Simulation summary

| Crystal | Symmetry | Case | Theory | Remark | Thermopower at 900 K for a doping level of 1e+18 cm⁻³ [uV/K] | Thermopower at 900 K for a doping level of 1e+19 cm⁻³ [uV/K] | Thermopower at 900 K for a doping level of 1e+20 cm⁻³ [uV/K] | Thermopower at 900 K for a doping level of 1e+21 cm⁻³ [uV/K] |
|---|---|---|---|---|---|---|---|---|
| monoclinic trirubidium hydrogen diselenate | C2/c | p-type transport | r²SCAN+SOC | The holes are so heavy that they may hop rather than move in bands, which the calculation assumes | 857 | 659 | 460 | 264 |
| monoclinic titanium(IV) carbonate | P2_1/c | conduction electrons | r²SCAN+SOC | - | -652 | -455 | -262 | -107 |